Simulation summary

CaH2P2O7 (C2/c, #15), at 300 K by DFT-r2SCAN => CV per unit volume 1.96 MJ/(m³ K)
RbVO(PO4) (P212121), at 300 K by r2SCAN+U => CV per unit volume 1.83 MJ/(m³ K)
NaFeMo2O8 (C2/c, #15), at 300 K by r2SCAN+U => CV per unit volume 2.12 MJ/(m³ K)
Ca4DyO(BO3)3 (Cm, #8), at 300 K by DFT-r2SCAN => CV per unit volume 2.31 MJ/(m³ K)
C4H8Cl2CoO2 (C2/c, #15), at 300 K by r2SCAN+rVV10 => CV per unit volume 1.67 MJ/(m³ K)
Sr(N3)2 (Fddd), at 300 K by DFT-r2SCAN => CV per unit volume 1.89 MJ/(m³ K), 100 × F_cubic/F_harmonic at classical thermal displacements 18
SrCa3Ti4O12 (Pm), at 300 K by DFT-r2SCAN => CV per unit volume 2.87 MJ/(m³ K), 100 × F_cubic/F_harmonic at classical thermal displacements 14
metavariscite-type InPO4·2H2O, at 300 K by DFT-r2SCAN => CV per unit volume 2.18 MJ/(m³ K)
CaV2O6 (C2/c, #15), at 300 K by DFT-r2SCAN => CV per unit volume 1.89 MJ/(m³ K)
GaAsO4 (C222_1, #20), at 600 K by DFT-r2SCAN => CV per unit volume 2.50 MJ/(m³ K)
Y(SeO4)F (C2/m, #12), at 300 K by DFT-r2SCAN => CV per unit volume 2.12 MJ/(m³ K)